Ca3Pt4Al7 in C2/m was studied in r²SCAN, where its cell volume (28 atoms) equals 515.5 Å³.
Within PET-OMAD-S (machine-learned potential), CGe6Sn3 in R3m, no. 160 is found to have a cell volume V (hexagonal axes, 30 atoms) of 712.2 Å³.
Within r2SCAN+rVV10, RbAuBi in Imma is found to have a unit cell volume of 413.8 Å³ and a number of formula units Z of 4.
Within PBEsol, the tungsten iridium cobalt silicide W2IrCo2Si4 in P3m1, no. 156 is found to have a cell volume V of 130.1 Å³ and a number of atoms in the cell of 9.
Within optB86b-vdW, MgSeTe in Pmn21, no. 31 is found to have a unit cell volume of 159.2 Å³ and a number of atoms in the cell of 6.
Within PET-OMAD-S+D3(BJ) (machine-learned potential), the rubidium potassium silver antimonide Rb3K2AgSb2 in R-3m, no. 166 is found to have a volume of the unit cell (hexagonal axes, 24 atoms) of 840.2 Å³ and a volume per atom of 35.01 Å³.
Within r2SCAN+D3(BJ), Bi2S2Te in I4/mmm, no. 139 is found to have a unit cell volume (Z = 2) of 272.7 Å³.
Within r2SCAN+U, Mg4FeO5 in R-3m is found to have a cell volume V (hexagonal axes) of 284.4 Å³ and a number of atoms in the cell of 30.
the zinc lanthanum ruthenium germanide ZnLaRu2Ge2 in P4mm, no. 99 was studied in r²SCAN, where its unit cell volume (6 atoms) equals 116.3 Å³.
Within r²SCAN, BCPSi in R3m, no. 160 is found to have a volume of the conventional unit cell (hexagonal axes) of 135.0 Å³ and a number of atoms in the cell of 12.
the cesium mercury tin sulfide Cs2Hg3Sn2S8 in P-1, no. 2 was studied in r2SCAN+D3(BJ)-ATM, where its cell volume (15 atoms) equals 443.0 Å³.
Within rVV10, CHfN3V3 in P4/mmm, no. 123 (remark: doubtful) is found to have a unit-cell volume (Z = 1) of 80.32 Å³.
Within r²SCAN, lanthanum gallate in Imma, no. 74 is found to have a conventional cell volume (20 atoms) of 235.8 Å³.
the hafnium titanium aluminum nitride HfTi3AlN3 in P-6m2, no. 187 was studied in PBEsol, where its unit cell volume equals 187.9 Å³, its number of atoms in the cell equals 16 and its volume per atom equals 11.75 Å³.
Within revPBE, CaSi2B2O8 in Pnma is found to have a volume of the conventional unit cell of 577.2 Å³, a number of atoms in the cell of 52 and a volume per atom of 11.10 Å³.
the strontium scandium niobium oxide Sr2ScNbO6 in P4/mmm, no. 123 was studied in PBEsol, where its unit cell volume equals 131.1 Å³ and its number of atoms in the cell equals 10.